Computed values

r²SCAN run on NiRhSe6 (#2) finished: magnetic moment = 0.00 μB/formula unit